2D heterostructure PtSSe/PbI<sub>2</sub> by r2SCAN+rVV10 with HSE06 band edges → E<sub>c</sub>(PtSSe) - E<sub>c</sub>(PbI<sub>2</sub>) 0.359 eV
2D heterostructure InOBr/W<sub>0.25</sub>Mo<sub>0.75</sub>Se<sub>2</sub> by r2SCAN+rVV10 with HSE06 band edges → E<sub>c</sub>(InOBr) - E<sub>c</sub>(W0.25Mo0.75Se2) -0.529 eV